{"compound": "rubidium bromide (RbBr)", "space_group": "R3m", "method": "PBEsol", "reciprocal of the direction-averaged inverse hole effective mass [m_0]": 1.403}
{"compound": "InSc4N5", "space_group": "I4/m", "system": "+0.75% biaxial strain in the (001) plane", "method": "r²SCAN", "reciprocal of the direction-averaged inverse hole effective mass [m_0]": 0.448, "energy difference ΔE with respect to the unstrained lattice [meV per atom]": 1.476, "average in-plane stress (tensile positive) [GPa]": 2.951}
{"compound": "Ga4Se3S", "space_group": "C2/m", "method": "r2SCAN-L", "reciprocal of the direction-averaged inverse hole effective mass [m_0]": 0.374}
{"compound": "CdPb3Ga4O10", "space_group": "P1", "method": "PBEsol", "remark": "doubtful", "reciprocal of the direction-averaged inverse hole effective mass [m_0]": 1.869}
{"compound": "CoI3", "space_group": "R-3", "system": "2D sheet, 2 layers thick", "method": "TM", "reciprocal of the direction-averaged inverse hole effective mass [m_0]": 0.767}
{"compound": "SbGaO3", "space_group": "Pnma", "method": "LAK", "reciprocal of the direction-averaged inverse hole effective mass [m_0]": 2.334, "median optical transition energy [eV]": 6.816}
{"compound": "WSi3O8", "space_group": "Immm", "method": "HSE06", "remark": "doubtful", "reciprocal of the direction-averaged inverse hole effective mass [m_0]": 2.026}
{"compound": "Li3CrH6", "space_group": "C2/m", "method": "r²SCAN", "reciprocal of the direction-averaged inverse hole effective mass [m_0]": 0.756, "largest atomic spin magnetic moment [μB]": 2.973}
{"compound": "SnB2O3Cl2", "space_group": "P31m", "method": "rVV10", "remark": "doubtful", "reciprocal of the direction-averaged inverse hole effective mass [m_0]": 1.286}
{"compound": "Pb3CdSeTe3", "space_group": "Cm", "system": "+3% (001) biaxial strain, out-of-plane dimension fixed", "method": "PBEsol", "reciprocal of the direction-averaged inverse hole effective mass [m_0]": 0.222, "energy difference ΔE with respect to the unstrained lattice [meV per atom]": 18.45, "average in-plane stress (tensile positive) [GPa]": 3.020}
{"compound": "Ag2MgSiO4", "space_group": "I-4", "system": "under 8 GPa pressure", "method": "HSE06", "remark": "doubtful", "reciprocal of the direction-averaged inverse hole effective mass [m_0]": 2.217}
{"compound": "MgZnGa4O8", "space_group": "R3m", "method": "PBEsol", "remark": "doubtful", "reciprocal of the direction-averaged inverse hole effective mass [m_0]": 2.181}